Simulation summary

NbCrMo (Imma, no. 74); r2SCAN+rVV10; unit cell volume 184.2 Å³; number of atoms in the cell 12
La<sub>2</sub>MgCrO<sub>6</sub> (P-1, no. 2); r²SCAN; unit cell volume (Z = 1) 117.6 Å³
AlGeTe (R-3m); optB86b-vdW; cell volume (hexagonal axes, 18 atoms) 510.7 Å³
Y<sub>2</sub>N (P6<sub>3</sub>mc, no. 186); r²SCAN; unit cell volume (Z = 2) 126.5 Å³
Cu<sub>4</sub>Cd<sub>2</sub>SnSiS<sub>2</sub>Se<sub>6</sub> (Cm, no. 8); PET-OMAD-S+D3(BJ) (machine-learned potential); unit cell volume 682.0 Å³; number of formula units Z 2
Ag<sub>2</sub>CuAl<sub>6</sub> (P-3m1, no. 164); HSE; volume of the conventional unit cell 159.0 Å³; number of atoms in the cell 9
KBaSeCl (P4/mmm); GGA-PBEsol; unit cell volume (4 atoms) 133.0 Å³
Ba<sub>3</sub>Ag<sub>4</sub>As<sub>4</sub> (Immm, no. 71); r²SCAN; conventional cell volume (22 atoms) 548.0 Å³
Au<sub>8</sub>Ag (I4/mmm, no. 139); r²SCAN; volume of the conventional unit cell (Z = 2) 315.6 Å³
CoRhCl<sub>6</sub> (R-3, no. 148); GGA-PBEsol; cell volume (hexagonal axes, 24 atoms) 462.1 Å³
Cd<sub>3</sub>S<sub>2</sub>Se (R3m, no. 160); HSE; cell volume (hexagonal axes) 958.3 Å³; number of atoms in the cell 36
Mg<sub>2</sub>CdAu<sub>3</sub>Zn<sub>2</sub> (Immm, no. 71); GGA-PBEsol; unit cell volume (16 atoms) 270.1 Å³; volume per atom 16.88 Å³
Li<sub>11</sub>MgNi<sub>4</sub>Ag<sub>2</sub> (Cm, no. 8); r²SCAN; unit cell volume 502.9 Å³; number of atoms in the cell 36
RuNbO<sub>4</sub> (C2/m, no. 12); r²SCAN; conventional cell volume (24 atoms) 267.6 Å³
CsAlTe2 (C2/c); HSE; conventional cell volume 2583 Å³; number of atoms in the cell 64
CsRu<sub>2</sub>As<sub>2</sub> (I4/mmm, no. 139); r²SCAN; unit-cell volume 243.6 Å³; number of atoms in the cell 10; volume per atom 24.36 Å³